Calculated properties

| compound | symmetry | theory | calculated band gap [eV] |
|---|---|---|---|
| LiMgTa2O4F | P-6c2, hexagonal | HSE06 | 2.69 |
| CrOF | Cmcm, orthorhombic | HSE06 | 4.09 |